Simulation summary

## hexagonal molybdenum diselenide (0001)/cubic beryllium sulfide (111)B interface
r²SCAN+rVV10 with HSE06 band edges results
VBO (MoSe₂ − BeS): 0.539 eV
CBO (MoSe₂ − BeS): -2.14 eV

## chromium disulfide in R3m, No. 160, T = 600 K
r²SCAN+rVV10 results
v_median of heat carriers along the axis of smallest κ: 1.4 km s⁻¹
median τ of heat-carrying phonons along the direction of lowest κ: 28 ps

## Al₂La₄O₉ in P2₁/c, No. 14, Si_{Al}, crystallographic site 4e, x/a = 0.15, y/b = 0.19, z/c = 0.62
r²SCAN with HSE06 band edges results
remark: further charges may be stable
unpaired-spin count for q = +1: 0.00
unpaired-spin count for q = 0: 1

## Cd₄TeSe₃ in P4̄3m, No. 215
r²SCAN+rVV10 and r²SCAN results
frequency of the strongest IR mode: 166 cm⁻¹
absolute infrared intensity of the most intense band: 649 km/mol
sum of IR intensities: 1220 km/mol
highest polar LO phonon frequency: 198 cm⁻¹

## Al₂Si₂O₇ in C2/c, No. 15
Boltzmann equation in r²SCAN results
off-diagonal share of the lattice thermal conductivity at 300 K from r2SCAN Boltzmann transport: 2.49 %
ratio of κL in the most conductive direction to that in the least conductive at 300 K (Boltzmann transport, r²SCAN): 1.20
lattice thermal conductivity along the least conductive direction at 300 K (BTE, r2SCAN): 20.09 W/mK
r2SCAN BTE mode-averaged phonon linewidth normalized by frequency at 300 K: 0.74 %
r²SCAN-calculated mean κph at 300 K: 21.8 W/mK

## magnesium formate dihydrate in Pbca, No. 61
HSE results
calculated lowest direct bandgap: 6.93 eV
calculated Eg (with SOC): 6.93 eV

## Sc3GaTi2O10 in P21
r²SCAN+U results
enthalpy of formation: -3.38 eV/atom

## ThNa₂Sb₂ in P3̄m1, No. 164
PET-OMat-S (machine-learned potential) results
remark: without LO-TO splitting
highest-frequency Γ mode without LO–TO splitting: 171 cm⁻¹